First-principles data

Ca3BN3 (space group P4/mmm) by SevenNet-l3i5 (machine-learned potential) (remark: without LO-TO splitting) => highest-frequency Γ mode without LO–TO splitting 1725 cm-1
orthorhombic Sb₂SiO₅ (space group Cmc2₁) by SevenNet-l3i5 (machine-learned potential) (remark: without LO-TO splitting) => highest-frequency Γ mode without LO–TO splitting 992 cm-1